Computed values

Task: estimate the DFT-r2SCAN result for AlB4N5 (R3m) (at 10 gigapascals).
Answer: lowest zone-center optical phonon frequency (negative if imaginary) 181.4 cm⁻¹, mean κ_lat (T = 300 K) 233.3 W m-1 K-1, lattice thermal conductivity κ⊥ (normal to c) at 300 K 304.3 W m-1 K-1 and Tr(κL)/3 at 300 K with zero isotopic mass variance 289.6 W m-1 K-1

Q: What does AM05 give for RbNaMgO2 (C2/c)?
A: The lowest zone-center optical phonon frequency (negative if imaginary) is 39.33 cm⁻¹.